First-principles data

compound, symmetry, functional, valence-band effective DOS at room temperature [cm⁻³], VB1–VB2 splitting in the spin channel of the VBM [eV], energy separation between the spin-up and spin-down valence-band maxima [eV]
Nd3VO4Se3, Pm, r²SCAN, 3e+20, 0.39, 0.83
Mg3Co2O7, Cmc21, r2SCAN+U, 3.8e+20, 0.00, 0.10